Cs₂TeCl₂Br₄ (space group I4/mmm) was studied in PET-OMat-S+D3(BJ) (machine-learned potential), where its incompressibility equals 12 GPa.
V₂Pt₉Zn (space group P4/mmm) was studied in r²SCAN, where its incompressibility equals 249 GPa.
Within GGA-PBEsol, Cu₄Al₃ (space group Immm) is found to have an incompressibility of 133 GPa.
Within r²SCAN, Y₂Ru₂Sn₂C (space group C2/m) is found to have an incompressibility of 104 GPa.
Hf₅C₄O (space group Immm) was studied in r²SCAN, where its incompressibility equals 239 GPa.
La₃YP₄ (space group Cmmm) was studied in r2SCAN+rVV10, where its incompressibility equals 80 GPa.
Within r2SCAN+rVV10, C₂₂H₃₆MnN₆O₁₂ (space group P1̄) is found to have an incompressibility of 18 GPa.
BaCoN (space group Pnma) was studied in r²SCAN, where its incompressibility equals 57 GPa.
Within r2SCAN+U+rVV10, MgMn₂I₆ (space group P3̄1m) is found to have an incompressibility of 19 GPa.
Within r2SCAN+rVV10, AuAsTe (space group Pca2₁) is found to have an incompressibility of 40 GPa.
IrPdSn₂ (space group Pmc2₁) was studied in r²SCAN, where its incompressibility equals 114 GPa.
Within r²SCAN, SrMgAg₂Al (space group I4̄m2) is found to have an incompressibility of 53 GPa.
Within r²SCAN, La₂Pd₂Sn (space group Immm) is found to have an incompressibility of 81 GPa.
Within r²SCAN, MnIn₅ (space group I4/mcm) is found to have an incompressibility of 46 GPa.
CaNi₂Sn (space group R3̄m) was studied in r²SCAN, where its incompressibility equals 71 GPa.
ZrTi₃P₂Se₄ (space group Pm) was studied in rVV10, where its incompressibility equals 53 GPa.